First-principles data

TaYbF7 (P21/m) by r2SCAN → E_hull 0.0 meV atom⁻¹, atomization energy per atom 5.53 eV per atom, mass density 7.45 g/cm3, E_form (SOC) -3.732 eV per atom
NaLi3CoTeO6 (C2) by r2SCAN+U → E_hull 7 meV atom⁻¹, mass density 4.55 g/cm3, E_form (SOC) -1.827 eV per atom
FeRb2Cl2F2 (C2/m) by r2SCAN+U → E_hull 15 meV atom⁻¹, mass density 3.46 g/cm3
CrMnNaF6 (P321) by r2SCAN+U → E_hull 0.0 meV atom⁻¹, mass density 3.49 g/cm3; vs measured: density 3.52 g/cm³ (single crystal)
TiPaCl6 (C2/m) by r2SCAN+U+rVV10 → E_hull 33 meV atom⁻¹, mass density 3.78 g/cm3, E_form (SOC) -2.048 eV per atom
InIrNbLi (F-43m) by r2SCAN → E_hull 0.0 meV atom⁻¹, atomization energy per atom 4.91 eV per atom, mass density 10.65 g/cm3, E_form (SOC) -0.521 eV per atom
NpMnBr5 (C2/c) by r2SCAN+U → E_hull 96 meV atom⁻¹, mass density 4.23 g/cm3
Na3LiN4O12 (R32) by r2SCAN → E_hull 36 meV atom⁻¹, atomization energy per atom 3.87 eV per atom, mass density 2.21 g/cm3
HgAg2O2 (P43212) by r2SCAN → E_hull 0.0 meV atom⁻¹, atomization energy per atom 2.65 eV per atom, mass density 9.19 g/cm3, E_form (SOC) -0.272 eV per atom
CuAsTe2 (Pnma) by r2SCAN+rVV10 → E_hull 39 meV atom⁻¹, atomization energy per atom 3.05 eV per atom, mass density 6.14 g/cm3, E_form (SOC) 0.006 eV per atom
AlHg2AgS4 (I-42m) by r2SCAN → E_hull 22 meV atom⁻¹, atomization energy per atom 2.96 eV per atom, mass density 5.86 g/cm3, E_form (SOC) -0.561 eV per atom
Ca2MgTeO6 (P21/c) by r2SCAN → E_hull 0.0 meV atom⁻¹, atomization energy per atom 5.07 eV per atom, mass density 4.67 g/cm3, E_form (SOC) -2.543 eV per atom
Bi2Ba6SbN (P21/c) by r2SCAN+rVV10 → E_hull 126 meV atom⁻¹, atomization energy per atom 3.64 eV per atom, mass density 5.59 g/cm3, E_form (SOC) -1.032 eV per atom
AgLuO2 (P63/mmc) by r2SCAN → E_hull 0.0 meV atom⁻¹, atomization energy per atom 5.69 eV per atom, mass density 8.38 g/cm3
CaSHBr (P63mc) by r2SCAN+rVV10 → E_hull 29 meV atom⁻¹, atomization energy per atom 3.80 eV per atom, mass density 2.61 g/cm3
RhLi3H4 (Cmcm) by r2SCAN → E_hull 0.0 meV atom⁻¹, atomization energy per atom 2.91 eV per atom, mass density 2.90 g/cm3
AlYS3 (R-3) by r2SCAN → E_hull 108 meV atom⁻¹, atomization energy per atom 5.05 eV per atom, mass density 3.33 g/cm3
RhRb2Se2 (Immm) by r2SCAN+rVV10 → E_hull 52 meV atom⁻¹, atomization energy per atom 3.48 eV per atom, mass density 4.99 g/cm3
Cs2Al2O9P2 (P-1) by r2SCAN → E_hull 0.0 meV atom⁻¹, atomization energy per atom 5.52 eV per atom, mass density 3.48 g/cm3; vs measured: Cs2Al2O9P2 (triclinic): density 3.502 g/cm³ (single crystal, calculated from X-ray cell)
PtNaCsBr6 (P312) by r2SCAN+rVV10 → E_hull 105 meV atom⁻¹, atomization energy per atom 2.90 eV per atom, mass density 4.11 g/cm3, E_form (SOC) -1.016 eV per atom
V2BiRb3O8 (P-3m1) by r2SCAN → E_hull 0.0 meV atom⁻¹, atomization energy per atom 4.92 eV per atom, mass density 4.60 g/cm3, E_form (SOC) -2.262 eV per atom
Li2Mn3TeO8 (C2/c) by r2SCAN+U → E_hull 26 meV atom⁻¹, mass density 4.54 g/cm3, E_form (SOC) -1.892 eV per atom
Na2CoGeO4 (Pc) by r2SCAN+U → E_hull 0.0 meV atom⁻¹, mass density 3.75 g/cm3
InMgCsCl6 (P312) by r2SCAN+rVV10 → E_hull 28 meV atom⁻¹, atomization energy per atom 3.39 eV per atom, mass density 2.83 g/cm3